Sr2EuTe3 (space group P-3m1) / r2SCAN+rVV10 / magnetization M 1.2 μ_B/atom
Hf0.39Al0.38Zr0.23Ox glass / r2SCAN+rVV10 (remark: a learned potential made the glass) / ρ 6.441 g/cm³ / elastic modulus 139.782 GPa / mean cationic coordination number ⟨CN⟩ 5.712 / mean bond distance 2.020 Å / E_form -3.518 eV atom⁻¹
AuTiF6 (space group C2/m) / r2SCAN+U+rVV10 shifted to the HSE06 gap / refractive index for 589 nm light polarised at an angle of 41° to the a-axis 1.70 / n at 589 nm along the indicatrix axis 19° from the crystallographic c axis 1.86 / b-axis refractive index at 589 nm 1.87
MgZn4InGaO8 (space group R3m) / HSE06 / calculated band gap E_g 2.6 eV
Li2Hf(OH)6 (space group R-3) / r2SCAN+rVV10 / energy above the ground-state hull 47 meV per atom / E_coh per atom 4.57 eV atom⁻¹ / mass density 4.11 g/cm³ / ΔE_f with SOC -1.836 eV atom⁻¹
Y3Pd7Ge4 (space group C2/m) / r²SCAN / L* 76 / a* 0.00 / b* 2 / chroma in the CIE L*a*b* colour space 2
NaCdP (space group P4/nmm) / PET-OMAD-S (machine-learned potential) / lowest optical phonon frequency at Γ (imaginary shown as negative) 87.54 1/cm
La3NdO6 (space group Ia-3) / r²SCAN / modulus of rigidity (G) 45 GPa / Young's modulus E 119 GPa
scheelite-type GdAsO4 / GGA-PBEsol / magnetization M 1.2 μ_B/atom
C6H2O2N2Cl2 (space group P-1) / HSE06 / calculated band gap E_g 2.5 eV
Pt7Ga (space group Fm-3m) / r²SCAN / L* 86 / a* 0.00 / b* 4 / chroma in the CIE L*a*b* colour space 4
Pd3Ag (space group Cmmm) / r2SCAN+SOC / spin magnetization 0.13 T
Cs3Na2I3Br2 (space group I4/mmm) / r2SCAN+rVV10 / average volume per atom 45 Å³ per atom
GeO2N (space group P2/m) / r2SCAN+SOC / r2SCAN-calculated gap including spin-orbit effects 3.96 eV
CaAlSiH (space group P3m1) / r2SCAN+SOC (remark: The undoped crystal's own electrons and holes change the coefficient by 10 μV/K or more up to 10¹⁸ per cm³ at 600 K and up to 10¹⁹ at 900 K, and the second set's often at heavier doping and lower temperature too. Those values, of which some even have their sign reversed, hang on the gap, and on giving electrons and holes the same relaxation time. r2SCAN usually makes a gap too narrow. HSE06 gives these bands a gap of 0.89 eV) / intrinsic S at 600 K -186 μV K⁻¹ / intrinsic S at 900 K -160 μV K⁻¹
SrMgSi (space group Pnma), at 600 K / r²SCAN / third-order anharmonic force in classically sampled thermal configurations as a percent of the harmonic force 25 / percent 4-phonon contribution to τ⁻¹ of heat-carrying phonons 9 / wave-like tunneling share of κ_L in percent 11
ordered TiGe0.25Si1.75 (space group I2_12_12_1) / r²SCAN / intraband plasma frequency 4.70 eV / r.m.s. Fermi speed 5.76 ×10⁵ m/s / ρλ 14.0 ×10⁻¹⁶ Ω m² / minimum unscreened plasma frequency 4.51 eV / Drude plasma energy (maximum over directions) 4.80 eV / product of resistivity and electron mean free path along the most favourable axis 12.8 ×10⁻¹⁶ Ω m²
LuTaO4(11-1) (P2/c) on Ag2SiS3(001) (P2_1/c) / r2SCAN+rVV10 / work of separation (WoS) 0.37 J m-2 / shortest interatomic distance across the interface 2.34 Å / dipole potential step across the interface -0.06 eV
TiGe2F8 (space group C2/m) / r2SCAN+U+rVV10 shifted to the HSE06 gap / long-wavelength refractive index 1.73 / optical permittivity ε_opt 3.00 / optical constant n at 589 nm 1.77 / long-wavelength Δn 0.079 / refractive-index anisotropy at 589 nm 0.092 / Abbe value 23
SrZn2Cl6 (space group C2/c) / r2SCAN+rVV10 / mean Bader basin volume V_Bader of Sr 18.8 Å³ / mean Bader basin volume V_Bader of Zn 12.6 Å³ / mean Bader basin volume V_Bader of Cl 31.0 Å³
Cd5HgTe6 (space group P1) / PBEsol+D3 / calculated widest gap in the density of states around E_F 0.386 eV / calculated ε(lowest unoccupied) − ε(highest occupied) 0.386 eV
ordered Mg0.4Zn0.6Se0.4Te0.6(11-20) slab (space group R3m), 4.3 Å film / HISS+SOC / E_vac − E_VBM 6.2 eV
Pd2Si (space group R-3m) / r²SCAN / R(450 nm) 43 % / R(550 nm) 55 % / R(633 nm) 53 % / R(650 nm) 53 %
LaAg2Ga2 (space group P4/nmm) / r²SCAN / ρλ product along the least favorable axis 17.2 ×10⁻¹⁶ Ω m²